## PbTi2Zr2As (I4mm, tetragonal)
MACE-MPA-0 (machine-learned potential) results
unit cell volume (12 atoms): 236.2 Å³

## Al2CrV3 (Cmmm, orthorhombic)
r2SCAN meta-GGA results
unit cell volume: 342.5 Å³
number of atoms in the cell: 24

## TiCuSi (Pnma)
r2SCAN meta-GGA results
unit-cell volume (Z = 4): 163.0 Å³

## Zn2AuCu (I4/mmm, tetragonal)
r2SCAN meta-GGA results
cell volume: 112.8 Å³
number of formula units Z: 2

## Ag8Ti (I4/mmm, tetragonal)
PET-OMat-S (machine-learned potential) results
conventional cell volume (18 atoms): 320.0 Å³

## Fe2P (P-62m, hexagonal)
DFT (PBE) results
unit cell volume (Z = 3): 99.90 Å³
volume per atom: 11.10 Å³

## HfSe (I4_1md, tetragonal)
r2SCAN meta-GGA results
cell volume V: 154.8 Å³
number of atoms in the cell: 8
volume per atom: 19.35 Å³

## CuMgNiCoSe4 (P21/m)
r2SCAN+rVV10 results
unit-cell volume (Z = 4): 564.8 Å³

## SnZr3O8 (I-42m, tetragonal)
DFT (PBEsol) results
cell volume V: 269.9 Å³
number of atoms in the cell: 24

## ZnHgS2 (P3m1, trigonal)
DFT (PBEsol) results
unit cell volume: 88.80 Å³
number of formula units Z: 1

## NbN (Cmcm, orthorhombic)
DFT (PBEsol) results
unit cell volume: 84.91 Å³
number of formula units Z: 4
volume per atom: 10.61 Å³

## GeSn6C (R3m)
PET-OMat-S (machine-learned potential) results
conventional cell volume (hexagonal axes): 733.8 Å³
number of atoms in the cell: 24

## Ba2AuSe (Cmcm)
DFT (PBEsol) results
unit cell volume (Z = 4): 543.8 Å³
volume per atom: 33.99 Å³

## TiCo3Ga2 (P-3m1)
r2SCAN meta-GGA results
cell volume V (Z = 2): 145.2 Å³

## chalcopyrite GaAgS2 (I-42d, tetragonal)
r2SCAN meta-GGA results
unit cell volume: 344.3 Å³
number of atoms in the cell: 16
volume per atom: 21.52 Å³

## LiNaH4O2BrI (Pm, monoclinic)
r2SCAN meta-GGA results
cell volume V (10 atoms): 158.3 Å³
volume per atom: 15.83 Å³